Computed values

Calculations on anhydrous copper nitroprusside (FeCuC5N6O) (+2.4% (001) biaxial strain, out-of-plane dimension fixed) with GGA-PBEsol yield a net magnetic moment of 0.07 μB/atom.

Calculations on MnRhAuAl2 (I4mm) with r2SCAN meta-GGA yield a net magnetic moment of 0.00 μB/atom.

With r²SCAN+rVV10, we obtain for rhombohedral Al4Ge3SiTe4 (R-3m) a net magnetic moment of 0.00 μB/atom.

With LDA (VWN), we obtain for trigonal Fe2Ga3 (P-3m1) a net magnetic moment of 0.75 μB/atom.

Calculations on orthorhombic Ba2YCu3O7 (Pmmm) with DFT-LDA yield a net magnetic moment of 0.00 μB/atom.

With r2SCAN meta-GGA, we obtain for monoclinic Cs5PuO6 (C2/m) a net magnetic moment of 0.08 μB/atom.

With r²SCAN+U, we obtain for trigonal NaCoRhF6 (P312) a net magnetic moment of 0.33 μB/atom.

Calculations on monoclinic PdPt2P6 (P2_1/c) with r²SCAN+rVV10 yield a net magnetic moment of 0.00 μB/atom.

With r2SCAN meta-GGA, we obtain for the (101) surface of Mg2TiAu3 (P4/mmm) (6.0 Å film) a net magnetic moment of 0.20 μB/atom.

With optB86b-vdW, we obtain for Cs2Te (Pnma) a net magnetic moment of 0.00 μB/atom.

Calculations on SrWON2 (Pna21) with rev-vdW-DF2 yield a net magnetic moment of 0.00 μB/atom.

With r²SCAN+rVV10, we obtain for pyrochlore Y2V2O7 a net magnetic moment of 0.18 μB/atom.

With r2SCAN meta-GGA, we obtain for orthorhombic ZrTi (Amm2) a net magnetic moment of 0.00 μB/atom.

With r²SCAN+rVV10, we obtain for monoclinic IrTeF7 (C2) a net magnetic moment of 0.00 μB/atom.

With r2SCAN meta-GGA, we obtain for cubic Ho6Mn23 (Fm-3m) (remark: 4f moments left out) a net magnetic moment of 1.20 μB/atom. In the lab, it shows a saturation moment per atom of 1.91 μB.

With r2SCAN meta-GGA, we obtain for tetragonal YMn2Al5 (I4/mmm) a net magnetic moment of 0.00 μB/atom.